Calculated properties

Fe3PaO8 (Cm); r2SCAN+U; unit cell volume 281.0 Å³; number of formula units Z 2
In2AuPdRh (No. 26); r2SCAN+rVV10; volume of the conventional unit cell 338.2 Å³; number of formula units Z 4
Ni2GeSi (No. 26); HSE12+SOC; unit cell volume 99.14 Å³; number of formula units Z 2
TaSrAsO6 (No. 149); MACE-MPA-0 (machine-learned potential); unit-cell volume 126.8 Å³; number of atoms in the cell 9
VMnInF6 (No. 149); PBEsol; volume of the unit cell (Z = 1) 147.2 Å³; volume per atom 16.35 Å³
Au8Pd2CaSr (No. 44); r2SCAN; unit cell volume 489.1 Å³; number of atoms in the cell 24
orthorhombic silicon diselenide; r2SCAN+rVV10; unit-cell volume 335.8 Å³; number of atoms in the cell 12
alpha-AlCe3; SCAN; conventional cell volume 209.4 Å³; number of formula units Z 2